three-coordinated O vacancy next to the Si dopant in the polar phase of HfO₂ (Δμ(O) = −1.5 eV) by VASP (PBEsol, Makov-Payne) → relaxation energy E_rel of the first electron 1.33 eV, optical depth of the first trapped electron 2.65 eV, U parameter of the defect centre -0.492 eV, Eb 1.06 eV